## Rb₂LiGdBr₆ [Fm-3m], 155Gd Mössbauer parameters
r²SCAN+rVV10 results
δ(Gd) relative to the SmPd₃ source: 0.51 mm/s
nuclear quadrupole coupling constant of gadolinium: 0.00 mm/s

## Gd₃Cu₃Sb₄ [I-43d], 155Gd Mössbauer parameters
DFT (r2SCAN) results
δ(Gd) relative to the SmPd₃ source: 0.58 mm/s
nuclear quadrupole coupling constant of gadolinium: 2.95 mm/s
EFG Vzz (Gd): 6.69 ×10²¹ V/m²
Gd quadrupolar asymmetry parameter ηQ: 0.01

## GdB6 [Pm-3m], 155Gd Mössbauer spectrum
DFT (r2SCAN) results
δ(Gd) relative to the SmPd₃ source: 0.93 mm/s
nuclear quadrupole coupling constant of gadolinium: 0.10 mm/s

## Ba2GdRuO6 [Fm-3m], 155Gd Mössbauer spectrum
DFT (r2SCAN) results
δ(Gd) relative to the SmPd₃ source: 0.46 mm/s
nuclear quadrupole coupling constant of gadolinium: -0.14 mm/s
EFG Vzz (Gd): -0.31 ×10²¹ V/m²
Gd quadrupolar asymmetry parameter ηQ: 0.05

## Ba2GdGaS5 [P-1], 155Gd Mössbauer spectrum
r²SCAN+rVV10 results
δ(Gd) relative to the SmPd₃ source: 0.49 mm/s
nuclear quadrupole coupling constant of gadolinium: 2.65 mm/s
EFG Vzz (Gd): 6.02 ×10²¹ V/m²
Gd quadrupolar asymmetry parameter ηQ: 0.40